Q: What does r2SCAN give for monoclinic FeCo4Pd [P2/m] (remark: another spin order may be lower)?
A: The net magnetic moment is 10.77 μB per formula unit.

Q: What does r²SCAN+D4 give for trigonal ZnGaBiSe [P3m1]?
A: The magnetic moment per formula unit is 0.00 μB.

Q: What does r²SCAN+rVV10 give for PbCuSF [P4/nmm]?
A: The total spin moment is 0.00 μB per formula unit.

Task: estimate the r2SCAN result for Cu3Ga [Fm-3m].
Answer: net magnetic moment 0.00 μB/formula unit

Q: What does PBEsol give for tetragonal Ni6GaAl [P4/mmm]?
A: The total spin moment per formula unit is 1.42 μB.

Task: estimate the PBE result for hexagonal MnSe [P63/mmc] (remark: not the ground state).
Answer: magnetic moment 4.25 μB/formula unit

Q: What does r²SCANh give for triclinic Cu8Cd7PdAl8S24 [P1]?
A: The total magnetic moment is 2.00 μB per formula unit.

Q: What does r²SCAN+rVV10 give for monoclinic CuCdBS3 [Cc]?
A: The total magnetic moment is 0.00 μB/formula unit.